First-principles data

[r²SCAN+D3(BJ)] Mg2SiO4 in No. 36, P = 5 GPa: lowest zone-centre optic mode frequency (negative when imaginary) = 110.2 1/cm, mean electronic dielectric constant ε_∞ = 3.061, static refractive index n(0) averaged over directions = 1.749 [experiment: Mg2SiO4 (forsterite) at ambient pressure: refractive index = 1.67 (at 589 nm, single value for birefringent crystal)]